Computed values

Q: What does r²SCAN give for ordered W0.5Mo0.5Al in Pmmm?
A: The cell volume V (4 atoms) is 60.96 Å³ and the volume per atom is 15.24 Å³.

Task: estimate the r²SCAN+rVV10 result for Zr2O4(CO2) in R-3m.
Answer: cell volume V (hexagonal axes, 27 atoms) 362.6 Å³

Q: What does GGA-PBEsol give for CoAgRu in P2/m?
A: The cell volume V (6 atoms) is 81.38 Å³.

Q: What does MACE-MPA-0 (machine-learned potential) give for BeCa2O3 in Imm2 (remark: doubtful)?
A: The cell volume V (Z = 2) is 140.3 Å³ and the volume per atom is 11.69 Å³.

Task: estimate the CHGNet 0.3.0 (machine-learned potential) result for GeO4Si in P-421m.
Answer: cell volume V 106.2 Å³ and number of formula units Z 2

Task: estimate the r²SCAN+rVV10 result for BFO4Pb3 in Pbcm.
Answer: cell volume V (36 atoms) 582.5 Å³ and volume per atom 16.18 Å³

Q: What does r²SCAN give for Au4BiPd3 in Immm?
A: The cell volume V (Z = 2) is 283.4 Å³.

Q: What does GGA-PBEsol give for AsIn3PSb in Imm2?
A: The cell volume V (Z = 2) is 350.8 Å³ and the volume per atom is 29.23 Å³.